Simulation summary

CdSeO3 (R-3c) by r2SCAN+D3(BJ) -> calculated bandgap energy 0.00 eV
LiYTe2 (P3m1) by HSE06 -> calculated bandgap energy 2.09 eV